Calculations on BaSnO2 (P2_1/c) with r²SCAN yield an energy above the hull (EAH) of 89 meV per atom, a cohesive energy of the solid of 4.94 eV atom⁻¹, a crystal density of 6.04 g/cm^3 and a formation enthalpy with spin-orbit coupling of -2.192 eV atom⁻¹.

Calculations on HfO2(10-1) [P2_1/c] with a Zr(10-10) [P6_3/mmc] overlayer with r2SCAN+rVV10 with HSE06 band edges (remark: this method failed a lab check: a barrier's change between two metals on one substrate) yield a ΦBn of 0.999 eV and a ΦBp of 4.67 eV.

Calculations on K2Se5 (P2_12_12_1) with r2SCAN+rVV10 yield an elastic constant C44 of 7.2 GPa, an elastic constant C55 of 8.7 GPa and an elastic constant C66 of 9.0 GPa.

With strained cells' levels (r2SCAN, without spin-orbit coupling), we obtain for Cu4MgNb2Te8 (P-4m2) a hole deformation potential of 1.6 eV.

Calculations on a (001)-oriented NiAl12 surface (Im-3) (11.2 Å slab) with MACE-MPA-0 (machine-learned potential) yield a surface energy per unit area of 0.90 J/m^2.

Calculations on Bi2AlCrO6 (R3) (300 K) with r2SCAN+U yield a frequency ω at which the normalized cumulative κL reaches 50% of 50 cm⁻¹ and a frequency ω at which the normalized cumulative κL reaches 90% of 207 cm⁻¹.

Calculations on electrons in Sr4LaO(BO3)3 (Cm) with r2SCAN+SOC yield a Seebeck coefficient (1e+18 cm⁻³ doping, 600 K) of -521 μV K⁻¹, a Seebeck coefficient (1e+19 cm⁻³ doping, 600 K) of -325 μV K⁻¹, a Seebeck coefficient (1e+20 cm⁻³ doping, 600 K) of -147 μV K⁻¹ and a Seebeck coefficient (1e+21 cm⁻³ doping, 600 K) of -40 μV K⁻¹.

Calculations on CrNi5 (Cmmm) (at the lattice parameters of WNi5) with GGA-PBEsol yield a calculated VBM–CBM gap of 0.00 eV.

With r2SCAN+U, we obtain for Ce2NCl2F (Ibam) an energy above the hull (EAH) of 0.0 meV per atom and a crystal density of 5.36 g/cm^3.

With r2SCAN+rVV10, we obtain for Na4Sm3BiSe8 (R-3m) a formation enthalpy of -1.70 eV atom⁻¹.

With r²SCAN, we obtain for a (100)-oriented Ca2Zr3O8 surface (C2/m) a surface energy per unit area of 0.80 J/m^2.

Calculations on Mo10Si5P (I422) with r²SCAN yield an ε′(633 nm) of 1.5 and a dielectric loss factor ε″ at 633 nm wavelength of 23.

Calculations on HgN3 (P2_1/c) with r2SCAN+rVV10 shifted to the HSE06 gap yield an index of refraction at 589 nm along a principal axis tilted 7° from a of 2.07, a refractive index approximately perpendicular to (001) at a wavelength of 589 nm of 2.53 and a refractive index at 589 nm for light polarized along b of 2.94.

Calculations on Zr2Pd2AlBi (I-42d) with HSE06+SOC yield a thermoelectric power of the undoped crystal parallel to the a axis at 600 K of -304 μV K⁻¹, a thermoelectric power of the undoped crystal parallel to the a axis at 900 K of -230 μV K⁻¹, an intrinsic Scc(600 K) of -300 μV K⁻¹ and an intrinsic Scc(900 K) of -261 μV K⁻¹.

Calculations on a (110)-oriented CuAl2PN4 surface (I-4) with r²SCAN yield a surface energy per unit area of 2.78 J/m^2.

Calculations on EuTa2O6 (Pnma) with r²SCAN yield a minimum Ta–O interatomic distance of 1.92 Å and a minimum Eu–O interatomic distance of 2.51 Å.

With r²SCAN, we obtain for FePdGa3 (P3m1) a bulk modulus B0 of 115 GPa.

Calculations on GaTi5S8 (Cm) with r²SCAN yield a magnetic moment per atom of 0.00 μ_B/atom.

Calculations on a neutral vacant Se site in Ge(SeO3)2 (P2_1/c) (Se-rich chemical potentials) with r²SCAN yield a ΔEf of 5.24 eV.

Calculations on La2Sb on GaAs(100) with r²SCAN yield an interfacial energy σ of -1.17 J/m^2.

With r²SCAN, we obtain for O at an interstitial site in TaW7 (Im-3m) a lattice volume expansion due to a single oxygen interstitial of 9.7 Å^3 and a net cell magnetic moment change ΔM for one added O atom of 0.00 μB.

With GGA-PBEsol, we obtain for B4N2AsSb (P-4m2) (remark: doubtful) a R(589 nm) of 24.31 % and an index of refraction n for 589 nm light of 2.861.

Calculations on SrLiSF (P4/nmm) with PET-MAD-S 1.6 (machine-learned potential) yield a GH of 34.52 GPa, a Hill Young's modulus EH of 85.29 GPa, an elastic stiffness constant C11 of 118.4 GPa, an elastic stiffness constant C12 of 18.92 GPa, an elastic stiffness constant C13 of 33.21 GPa and an elastic stiffness constant C33 of 79.58 GPa.

With r2SCAN+rVV10, we obtain for C10H8FeN4O2 (P-1) a per-atom electron population of the occupied Fe(3d) states of 6.4, a normalized first moment of the occupied Fe 3d projected density of states about the VBM of -1.44 eV, a per-atom electron population of the occupied C(2p) states of 2.6, a normalized first moment of the occupied C 2p projected density of states about the VBM of -6.07 eV, a per-atom electron population of the occupied O(2p) states of 4.1 and a normalized first moment of the occupied O 2p projected density of states about the VBM of -5.68 eV.